Simulation summary

| Compound | Space group | System | Method | Remark | Result |
|---|---|---|---|---|---|
| YZrCu2Al2 | P-6m2 | - | r2SCAN | without LO-TO splitting | highest zone-center phonon frequency 324 cm⁻¹ |
| Y6CrGe2S14 | P1 | - | r2SCAN | - | elastic constant (C44) 36.5 GPa; elastic constant (C55) 43.8 GPa; elastic constant (C66) 42.7 GPa; elastic constant (C14) -1.1 GPa; elastic constant (C15) -2.5 GPa; elastic constant (C16) 0.0 GPa |
| orthorhombic LaHf3As4 | Pbam | - | r2SCAN+rVV10 | - | formation energy -1.29 eV per atom |
| AuAsS | Pca21 | at 300 K | r2SCAN+rVV10 | - | lattice thermal conductivity within one 100 nm grain (a) 0.90 W/(m K); lattice thermal conductivity within one 100 nm grain (b) 9.7 W/(m K); lattice thermal conductivity within one 100 nm grain (c) 8.1 W/(m K) |
| hexagonal Sn2PbSi | P-6m2 | - | HSEsol | - | calculated band gap 0.00 eV |
| Fd-3m La2Hf2O7(110) on Fm-3m SrO(100) | - | - | r2SCAN+rVV10 | - | work of separation 1.14 J/m²; shortest distance across 2.09 Å; interface dipole 1.09 eV |
| tetragonal VPd5Cu2 | I4/mmm | - | r2SCAN | - | electrons per atom (filled shells, V 3d) 3.6; band centre from the Fermi level (filled shells, V 3d) -2.06 eV; electrons per atom (filled shells, Pd 4d) 9.4; band centre from the Fermi level (filled shells, Pd 4d) -2.99 eV; electrons per atom (filled shells, Cu 3d) 9.8; band centre from the Fermi level (filled shells, Cu 3d) -2.24 eV |
| monoclinic ThU4O10 | C2 | - | HSE06 | - | calculated band gap 2.54 eV |
| C6H18Cl4P2Re | P21/c | - | r2SCAN+rVV10 | - | calculated least direct gap 2.27 eV; calculated band gap with spin-orbit coupling 1.39 eV |
| triclinic C8H12Cd2O11 | P-1 | - | r2SCAN+rVV10 | - | bulk over shear modulus 2.12; longitudinal sound speed 4.51 km/s; transverse sound speed 2.43 km/s; mean sound speed 2.71 km/s; Debye temperature 388 K; minimum lattice thermal conductivity 1.2 W/(m K) |
| trigonal Sr6CuAg | P-31c | - | r2SCAN | - | electrons per atom (filled shells, Cu 3d) 9.9; band centre from the Fermi level (filled shells, Cu 3d) -3.09 eV; electrons per atom (filled shells, Ag 4d) 9.9; band centre from the Fermi level (filled shells, Ag 4d) -5.30 eV |
| α-W(110) deposited on tetragonal La2Pd2O5(100) | - | - | r2SCAN+rVV10 | - | shortest distance across 2.13 Å; interface dipole 1.87 eV |
| hexagonal ordered Cs0.5Rb2Na0.5Bi | P-6m2 | - | HSE06 | - | calculated band gap with spin-orbit coupling 0.00 eV |
| tetragonal ordered PbS0.5Te0.5 | P4/mmm | - | r2SCAN | - | calculated band gap 0.32 eV |
| glassy Zn0.54Sn0.46O1.46 | - | - | r2SCAN with HSE06's shift | a learned potential made the glass | refractive index at 633 nm 2.074 |
| trigonal SrRuOsO6 | P312 | at 600 K | r2SCAN | - | median speed (heat carriers along the best direction) 1.8 km/s; median lifetime (heat carriers along the best direction) 4.5 ps |